{"formula": "ZnCo2O4", "sg": "Fd-3m", "xc": "PBE+U", "net moment [μB per formula unit]": 0.00}
{"formula": "farringtonite-type Co3(PO4)2", "sg": "P21/c", "xc": "HSE06", "net magnetic moment per formula unit [μB]": 0.00}
{"formula": "TlMn3Se5", "sg": "C2/m", "xc": "r²SCAN", "magnetic moment [μB/formula unit]": 12.00}
{"formula": "Cs3ThRu4Si2P2", "sg": "P4/nmm", "xc": "r²SCAN+rVV10", "net moment [μB per formula unit]": 0.00}
{"formula": "Mn3Ni3AsP2", "sg": "P-6", "xc": "rev-vdW-DF2", "remark": "another spin order may be lower", "total magnetic moment per formula unit [μB]": 6.73}
{"formula": "Li7CuSi4O12", "sg": "P1", "xc": "r²SCAN", "total spin moment [μB/formula unit]": 0.00}
{"formula": "MnSn2O2Cl2", "sg": "C2/m", "xc": "rVV10", "remark": "not the ground state", "net moment per formula unit [μB]": 5.00}
{"formula": "CrP2", "sg": "C2/m", "xc": "r²SCAN+rVV10", "magnetic moment [μB per formula unit]": 0.00}
{"formula": "Ru2Co3Ag", "sg": "P4/mmm", "xc": "r²SCAN+SOC", "remark": "another spin order may be lower", "net moment [μB per formula unit]": 6.37}
{"formula": "Cs2Bi2O5", "sg": "Imma", "xc": "r²SCAN", "net magnetic moment per formula unit [μB]": 0.00}
{"formula": "ZrCo3Si2", "sg": "C2/m", "xc": "r²SCAN+rVV10", "net magnetic moment per formula unit [μB]": 0.00}
{"formula": "K2CdO2", "sg": "Pbcn", "xc": "r²SCAN", "magnetic moment per formula unit [μB]": 0.00}
{"formula": "Sc2CrCo9", "sg": "P4/mmm", "xc": "PBEsol+SOC", "remark": "doubtful; another spin order may be lower", "net magnetic moment per formula unit [μB]": 7.86}
{"formula": "CoS", "sg": "P4/nmm", "xc": "r²SCAN", "remark": "other calculations of this phase find no net moment", "magnetic moment per formula unit [μB]": 0.54}
{"formula": "LuB2C2", "sg": "P4/mbm", "xc": "r²SCAN", "net magnetic moment [μB/formula unit]": 0.00}
{"formula": "beta-LiPb", "sg": "Pm-3m", "xc": "r²SCAN", "total magnetic moment [μB/formula unit]": 0.00}